DFT results

the (101) TbWC₂ surface (space group Pnma) (outermost layer Tb, subsurface C and Tb) was studied in DFT-r2SCAN, where its work function equals 2.60 eV.